Simulation summary

Q: What does r2SCAN+rVV10 give for tetragonal RuO2(101) covered by hexagonal Ti(10-11)?
A: The work of separation per unit area is 7.11 J m-2, the shortest interfacial contact distance is 1.84 Å and the work function difference (Ti minus RuO2) is -1.49 eV.

Task: estimate the r2SCAN+rVV10 result for cubic Si(110) covered by cubic PrCd(110) (remark: this method failed a lab check: work of separation).
Answer: work of separation per unit area 2.74 J m-2